DFT results

Q: What does PET-OMat-S (machine-learned potential) give for SnGe$_4$Se$_2$Te$_3$ in Cm?
A: The cell volume is 554.4 Å³ and the number of formula units Z is 2.

Task: estimate the r2SCAN+D3(BJ) result for YLuSi$_2$ in Amm2.
Answer: conventional cell volume 163.8 Å³ and number of atoms in the cell 8